Computed values

Crystal & Space group & Method & Remark & Result \\
\hline
Zr5TiSn2 & I4/mmm & PET-OMat-S (machine-learned potential) & - & unit cell volume 347.8 Å³; number of atoms in the cell 16; volume per atom 21.73 Å³ \\
ordered Cd$_{0.5}$Hg$_{0.5}$S & P3m1, #156 & Stillinger-Weber (force field) & - & conventional cell volume (8 atoms) 199.9 Å³ \\
ordered Ga$_{0.5}$Al$_{0.5}$Te$_{0.5}$S$_{0.5}$ & P3m1, #156 & r²SCAN+D3(BJ) & - & unit cell volume 103.7 Å³; number of atoms in the cell 4 \\
Fr2K3I2Br3 & C2/m & r²SCAN+SOC & - & unit-cell volume (Z = 2) 929.3 Å³ \\
RbCrZrF7 & Amm2 & r²SCAN+U & - & volume of the unit cell (Z = 2) 308.0 Å³ \\
BaSn$_{2}$O$_{3}$ & C2/c, #15 & HSE06 & - & unit cell volume (Z = 4) 504.7 Å³; volume per atom 21.03 Å³ \\
ScBr$_{2}$I & C2/m, #12 & rVV10 & doubtful: it relaxed to a cell whose proportions differ from the given one's by over 8% & unit cell volume (8 atoms) 245.3 Å³ \\
WS$_{3}$ (tungsten trisulfide) & P6/mmm, #191 & PET-MAD-S 1.6 (machine-learned potential) & - & volume of the unit cell (Z = 3) 325.1 Å³; volume per atom 27.09 Å³ \\
La$_{3}$Au$_{3}$Bi$_{2}$SbH$_{3}$ & R3, #146 & r2SCAN & - & unit cell volume (hexagonal axes) 786.6 Å³; number of atoms in the cell 36; volume per atom 21.85 Å³ \\
Pb3ZnSe2Te2 & R-3m & HSE03 & - & volume of the conventional unit cell (hexagonal axes) 696.5 Å³; number of atoms in the cell 24 \\
Mo$_{4}$Al$_{3}$ & P6/mmm, #191 & r2SCAN & - & unit cell volume 104.0 Å³; number of formula units Z 1 \\
Zr$_{3}$SeS & Cmcm, #63 & rVV10 & - & unit cell volume (Z = 4) 427.0 Å³ \\
GeSi$_{2}$ & P-3m1, #164 & PW91 & - & unit cell volume (6 atoms) 130.8 Å³; volume per atom 21.80 Å³ \\
Ta$_{2}$NbSb & Ama2, #40 & MACE-MPA-0 (machine-learned potential) & - & volume of the unit cell 297.4 Å³; number of formula units Z 4 \\
Ca$_{2}$IrO$_{4}$ & P-62m, #189 & r2SCAN & - & volume of the conventional unit cell (Z = 3) 252.0 Å³ \\
Li$_{4}$Cr$_{3}$MoO$_{8}$ & R-3m, #166 & HSE06 & - & unit cell volume (hexagonal axes, Z = 3) 432.0 Å³ \\
Fe$_{2}$Pt$_{9}$Ag & P4/mmm, #123 & r2SCAN & - & volume of the unit cell 180.0 Å³; number of formula units Z 1 \\
In$_{2}$Hf$_{2}$O$_{7}$ & C2/m, #12 & LDA & - & volume of the unit cell (22 atoms) 318.1 Å³; volume per atom 14.46 Å³ \\
RuCu$_{2}$Ti & F-43m, #216 & HSEsol & - & conventional cell volume (16 atoms) 206.5 Å³ \\
body-centered tetragonal erbium rhodium boride & - & r2SCAN & - & volume of the unit cell (72 atoms) 828.0 Å³ \\
Y$_{2}$La$_{4}$Pd$_{3}$Pt$_{3}$ & I4/mmm, #139 & PBEsol & - & volume of the conventional unit cell 539.9 Å³; number of atoms in the cell 24 \\
LiSrP & R-3m & PET-OMat-S (machine-learned potential) & - & unit cell volume (hexagonal axes) 484.7 Å³; number of formula units Z 6 \\
Ti$_{4}$TaPd$_{3}$ & P4/mmm, #123 & r²SCAN-L & - & conventional cell volume 129.4 Å³; number of atoms in the cell 8; volume per atom 16.18 Å³ \\
Sc$_{3}$NiPd$_{2}$Sn$_{3}$ & P-62m, #189 & r2SCAN & - & unit-cell volume (Z = 1) 168.2 Å³ \\
YAu$_{2}$Al$_{3}$ & P6/mmm, #191 & LDA & - & unit cell volume 107.5 Å³; number of formula units Z 1 \\
K$_{3}$Mn$_{5}$Al$_{2}$TiO$_{16}$ & P1, #1 & r²SCAN+rVV10 & - & conventional cell volume 359.1 Å³; number of formula units Z 1 \\
GaHfTe & P4/nmm, #129 & PBE & - & cell volume 130.1 Å³; number of atoms in the cell 6; volume per atom 21.69 Å³ \\
Ba6Si & Cmcm & r2SCAN & - & unit-cell volume (28 atoms) 1553 Å³ \\
ordered Zr$_{0.5}$Ti$_{0.5}$B$_{2}$ & P6/mmm, #191 & r2SCAN & - & conventional cell volume (12 atoms) 112.7 Å³; volume per atom 9.390 Å³ \\
LiCd$_{2}$InTe$_{4}$ & I-4, #82 & HSE06 & - & cell volume 545.4 Å³; number of atoms in the cell 16 \\
Na2WS4 & I-42m & r2SCAN & - & cell volume V 378.6 Å³; number of formula units Z 2; volume per atom 27.04 Å³ \\
Rb$_{2}$MnTe$_{2}$ & Ibam, #72 & PBEsol & - & volume of the conventional unit cell 752.8 Å³; number of formula units Z 4 \\